DFT results

PBEsol+DMFT at 600 K with a fixed double counting gives orthorhombic NaCo4Se4 [Pmm2, No. 25] (double counting: fixed, kelvin: 600) a DMFT magnetic-ion character of the band-edge states (lesser of the two edge values, 0 if there is no gap or a broad band defines it) of 0.0 % and an electronic heat capacity coefficient by DMFT of 97.2 mJ/(mol K²).

PBEsol+DMFT at 600 K with a fixed double counting predicts that cubic NiV2S4 [Fd-3m, No. 227] (double counting: fixed, kelvin: 600) has a DMFT magnetic-ion character of the band-edge states (lesser of the two edge values, 0 if there is no gap or a broad band defines it) of 0.0 % and an electronic heat capacity coefficient by DMFT of 25.2 mJ/(mol K²).

PBEsol+DMFT at 600 K with a fixed double counting predicts that Ni8FeS8 [Fm-3m] (double counting: fixed, kelvin: 600) has a DMFT magnetic-ion character of the band-edge states (lesser of the two edge values, 0 if there is no gap or a broad band defines it) of 0.0 % and an electronic heat capacity coefficient by DMFT of 61 mJ/(mol K²).

PBEsol+DMFT at 600 K with a fixed double counting gives monoclinic NiV2Se4 [C2/m, No. 12] (double counting: fixed, kelvin: 600) a DMFT magnetic-ion character of the band-edge states (lesser of the two edge values, 0 if there is no gap or a broad band defines it) of 0.0 % and an electronic heat capacity coefficient by DMFT of 53.9 mJ/(mol K²).